Simulation summary

- Ag2SrSiSe4 (space group I222): r2SCAN + spin-orbit coupling (remark: The undoped crystal's own electrons and holes change the coefficient by 10 μV/K or more up to 10¹⁸ per cm³ at 900 K, and the second set's often at heavier doping and lower temperature too. Those values hang on the gap, and on giving electrons and holes the same relaxation time. r2SCAN usually makes a gap too narrow. HSE06 gives these bands a gap of 0.97 eV) a-axis Seebeck coefficient α_a (undoped, T = 300 K) -256 μV K⁻¹, a-axis Seebeck coefficient α_a (undoped, T = 600 K) -143 μV K⁻¹, a-axis Seebeck coefficient α_a (undoped, T = 900 K) -101 μV K⁻¹, b-axis Seebeck coefficient α_b (undoped, T = 300 K) -103 μV K⁻¹, b-axis Seebeck coefficient α_b (undoped, T = 600 K) -37 μV K⁻¹, b-axis Seebeck coefficient α_b (undoped, T = 900 K) -8 μV K⁻¹
- Sn2S3 (space group P21/m): r2SCAN + spin-orbit coupling (remark: The undoped crystal's own electrons and holes change the coefficient by 10 μV/K or more up to 10¹⁸ per cm³ at 600 K and up to 10¹⁹ at 900 K, and the second set's often at heavier doping and lower temperature too. Those values, of which some even have their sign reversed, hang on the gap, and on giving electrons and holes the same relaxation time. r2SCAN usually makes a gap too narrow. HSE06 gives these bands a gap of 0.95 eV) Seebeck coefficient S of the undoped material in its most conductive direction at 600 K 298 μV K⁻¹, Seebeck coefficient S of the undoped material in its most conductive direction at 900 K 144 μV K⁻¹, Seebeck coeff. (intrinsic, 2nd most conductive direction, 300 K) -244 μV K⁻¹, Seebeck coeff. (intrinsic, 2nd most conductive direction, 600 K) -162 μV K⁻¹, Seebeck coeff. (intrinsic, 2nd most conductive direction, 900 K) -144 μV K⁻¹
- BaSrAuP (space group F-43m): r2SCAN + spin-orbit coupling (remark: The undoped crystal's own electrons and holes change the coefficient by 10 μV/K or more up to 10¹⁹ per cm³ at 900 K, and the second set's often at heavier doping and lower temperature too. Those values hang on the gap, and on giving electrons and holes the same relaxation time. r2SCAN usually makes a gap too narrow. HSE06 gives these bands a gap of 0.91 eV) thermopower S (undoped, T = 600 K) -249 μV K⁻¹, thermopower S (undoped, T = 900 K) -155 μV K⁻¹
- InBiTe (space group Pnma): HSE06 + spin-orbit coupling undoped thermopower at room temperature with ∇T along c -475 μV K⁻¹, undoped thermopower at 600 K with ∇T along c -191 μV K⁻¹, undoped thermopower at 900 K with ∇T along c -142 μV K⁻¹
- HgKSb (space group P63/mmc): HSE06 + spin-orbit coupling a-axis Seebeck coefficient α_a (undoped, T = 300 K) -264 μV K⁻¹, a-axis Seebeck coefficient α_a (undoped, T = 600 K) -160 μV K⁻¹, a-axis Seebeck coefficient α_a (undoped, T = 900 K) -129 μV K⁻¹
- ZrNI (space group R-3m): HSE06 + spin-orbit coupling thermopower S (undoped, T = 600 K) 138 μV K⁻¹, thermopower S (undoped, T = 900 K) 62 μV K⁻¹
- BTe (space group R-3m): HSE06 + spin-orbit coupling undoped thermopower at 900 K with ∇T along c 538 μV K⁻¹
- Ba8Bi4OF2 (space group I4/mmm): HSE06 + spin-orbit coupling thermopower S (undoped, T = 300 K) 339 μV K⁻¹, thermopower S (undoped, T = 600 K) 158 μV K⁻¹, thermopower S (undoped, T = 900 K) 87 μV K⁻¹
- Zn2TeSe (space group P3m1): r2SCAN + spin-orbit coupling (remark: The undoped crystal's own electrons and holes change the coefficient by 10 μV/K or more up to 10¹⁸ per cm³ at 900 K, and the second set's often at heavier doping and lower temperature too. Those values hang on the gap, and on giving electrons and holes the same relaxation time. r2SCAN usually makes a gap too narrow. HSE06 gives these bands a gap of 1.21 eV) a-axis Seebeck coefficient α_a (undoped, T = 600 K) -184 μV K⁻¹, a-axis Seebeck coefficient α_a (undoped, T = 900 K) -147 μV K⁻¹, undoped thermopower at 600 K with ∇T along c -679 μV K⁻¹, undoped thermopower at 900 K with ∇T along c -482 μV K⁻¹
- 1T-SnSe2 (space group P-3m1): r2SCAN + spin-orbit coupling (remark: The undoped crystal's own electrons and holes change the coefficient by 10 μV/K or more up to 10¹⁸ per cm³ at 600 K and up to 10¹⁹ at 900 K, and the second set's often at heavier doping and lower temperature too. Those values, of which some even have their sign reversed, hang on the gap, and on giving electrons and holes the same relaxation time. r2SCAN usually makes a gap too narrow. HSE06 gives these bands a gap of 1.21 eV) a-axis Seebeck coefficient α_a (undoped, T = 600 K) -512 μV K⁻¹, a-axis Seebeck coefficient α_a (undoped, T = 900 K) -369 μV K⁻¹, undoped thermopower at 600 K with ∇T along c -88 μV K⁻¹, undoped thermopower at 900 K with ∇T along c -66 μV K⁻¹
- half-Heusler RhHfSb (space group F-43m): r2SCAN + spin-orbit coupling (remark: The undoped crystal's own electrons and holes change the coefficient by 10 μV/K or more up to 10¹⁸ per cm³ at 900 K, and the second set's often at heavier doping and lower temperature too. Those values hang on the gap, and on giving electrons and holes the same relaxation time. HSE06 gives these bands a gap of 1.44 eV) thermopower S (undoped, T = 600 K) 378 μV K⁻¹, thermopower S (undoped, T = 900 K) 230 μV K⁻¹
- CdDy2Ge2 (space group P4/mbm): HSE06 thermopower S (undoped, T = 300 K) 0 μV K⁻¹, thermopower S (undoped, T = 600 K) 1 μV K⁻¹, thermopower S (undoped, T = 900 K) 4 μV K⁻¹
- Pd2Si (space group P-62m): r2SCAN + spin-orbit coupling (remark: The undoped crystal's own electrons and holes change the coefficient by 10 μV/K or more up to 10²¹ per cm³ at 300 K, up to 10²¹ at 600 K and up to 10²¹ at 900 K, and the second set's often at heavier doping and lower temperature too. Those values hang on the overlap, and on giving electrons and holes the same relaxation time. HSE06 gives these bands no gap) a-axis Seebeck coefficient α_a (undoped, T = 300 K) 4 μV K⁻¹, a-axis Seebeck coefficient α_a (undoped, T = 600 K) 7 μV K⁻¹, a-axis Seebeck coefficient α_a (undoped, T = 900 K) 10 μV K⁻¹, undoped thermopower at room temperature with ∇T along c 8 μV K⁻¹, undoped thermopower at 600 K with ∇T along c 16 μV K⁻¹, undoped thermopower at 900 K with ∇T along c 23 μV K⁻¹
- InHg2CuS4 (space group Pmn21): r2SCAN + spin-orbit coupling (remark: The undoped crystal's own electrons and holes change the coefficient by 10 μV/K or more up to 10¹⁹ per cm³ at 300 K, up to 10²⁰ at 600 K and up to 10²⁰ at 900 K, and the second set's often at heavier doping and lower temperature too. Those values, of which some even have their sign reversed, hang on the gap, and on giving electrons and holes the same relaxation time. r2SCAN usually makes a gap too narrow. HSE06 gives these bands a gap of 0.73 eV) undoped thermopower at room temperature with ∇T along c -92 μV K⁻¹, undoped thermopower at 600 K with ∇T along c -87 μV K⁻¹, undoped thermopower at 900 K with ∇T along c -86 μV K⁻¹
- YbCs2Cl4 (space group I4/mmm): r2SCAN + spin-orbit coupling (remark: The undoped crystal's own electrons and holes change the coefficient by 10 μV/K or more up to 10¹⁹ per cm³ at 300 K, up to 10²¹ at 600 K and up to 10²¹ at 900 K, and the second set's often at heavier doping and lower temperature too. Those values, of which some even have their sign reversed, hang on the gap, and on giving electrons and holes the same relaxation time. r2SCAN usually makes a gap too narrow; The holes are so heavy that they may hop rather than move in bands, which the calculation assumes) a-axis Seebeck coefficient α_a (undoped, T = 300 K) -457 μV K⁻¹, a-axis Seebeck coefficient α_a (undoped, T = 600 K) -235 μV K⁻¹, a-axis Seebeck coefficient α_a (undoped, T = 900 K) -203 μV K⁻¹, undoped thermopower at 600 K with ∇T along c -230 μV K⁻¹, undoped thermopower at 900 K with ∇T along c -167 μV K⁻¹
- LaP2 (space group Cc): HSE06 + spin-orbit coupling thermopower S (undoped, T = 600 K) -445 μV K⁻¹, thermopower S (undoped, T = 900 K) -452 μV K⁻¹